Calculated properties

When the bismuth vanadium oxide BiVO4 [#5] is calculated with r2SCAN+D3(BJ)-ATM, the conventional cell volume (12 atoms) is 179.8 Å³.
When the tin fluoride SnF4 [#139] is calculated with PET-OMat-S+D3(BJ) (machine-learned potential), the conventional cell volume (Z = 2) is 139.0 Å³.
When the tantalum tin platinum telluride TaSn2Pt2Te10 [#12] is calculated with rev-vdW-DF2, the cell volume is 844.7 Å³, the number of formula units Z is 2 and the volume per atom is 28.16 Å³.
When PdNi2Tl intermetallic [#123] is calculated with r²SCAN, the conventional cell volume (4 atoms) is 57.56 Å³.
When Ba4BiSb3O10 [#1] is calculated with r²SCAN, the unit-cell volume is 331.3 Å³, the number of formula units Z is 1 and the volume per atom is 18.41 Å³.
We ran r²SCAN on Mg2MnAsN [#123] and found that its unit-cell volume is 73.40 Å³, its number of atoms in the cell is 5 and its volume per atom is 14.68 Å³.
When Hf5In4Al [P4/mmm] is calculated with r²SCAN, the unit-cell volume is 208.0 Å³, the number of formula units Z is 1 and the volume per atom is 20.80 Å³.
When InAlAsSb [#156] is calculated with optB88-vdW, the cell volume is 120.1 Å³ and the number of atoms in the cell is 4.
When hcp Cd [#194] is calculated with GGA-PBEsol, the unit-cell volume (2 atoms) is 41.54 Å³.
We ran GGA-PBEsol on SnHfSi2O8 [Cmm2] and found that its cell volume (24 atoms) is 239.7 Å³.
When the lithium copper indium fluoride LiCuIn2F8 [#12] is calculated with GGA-PBEsol, the unit cell volume (24 atoms) is 312.0 Å³.
When Ga3NSb2 [#156] is calculated with r²SCAN, the conventional cell volume (12 atoms) is 274.6 Å³ and the volume per atom is 22.88 Å³.